Calculated properties

Within rigid-ion Morse (force field), ilmenite-type MgGeO3 [R-3] is found to have a conventional cell volume (hexagonal axes) of 297.8 Å³, a number of atoms in the cell of 30 and a volume per atom of 9.925 Å³.